| crystal | space group | theory | remark | net magnetic moment [μB per formula unit] |
|---|---|---|---|---|
| rhombohedral Ti4C3N | R-3m | r²SCAN+rVV10 | - | 0.00 |
| rhombohedral Ni2NaTe3 | R-3m | r2SCAN | - | 0.00 |
| BeCoRhO4 | Pnma | HSE06 | - | 0.00 |
| tetragonal GaNiFe2 | I4/mmm | r2SCAN | - | 5.54 |
| rhombohedral CrNiO3 | R3c | r²SCAN+U+rVV10 | - | 4.0 |
| rhombohedral MnAs2Se4 | R-3m | r²SCAN+rVV10 | - | 0.00 |
| cubic chromium monosilicide | Pm-3m | OFR2 | another spin order may be lower | 1.80 |
| CaNiAl4As2 | R-3m | r2SCAN | - | 0.00 |